## Ga2AgRbCl8 (P-3, No. 147)
r²SCAN+rVV10 results
mean Bader atomic volume of rubidium: 29.4 Å^3
mean Bader atomic volume of silver: 19.1 Å^3
mean Bader atomic volume of gallium: 11.0 Å^3
mean Bader atomic volume of chlorine: 30.8 Å^3

## Ge0.53125Si0.46875/Ge heterostructure, (110) orientation, at the in-plane lattice constant of Si0.25Ge0.75
HSE06+SOC results
ΔE_c (Ge relative to Ge0.53125Si0.46875): 0.0945 eV
ΔE_v (Ge0.53125Si0.46875 relative to Ge): -0.410 eV
calculated band gap of Ge0.53125Si0.46875: 0.962 eV
calculated band gap of Ge: 0.646 eV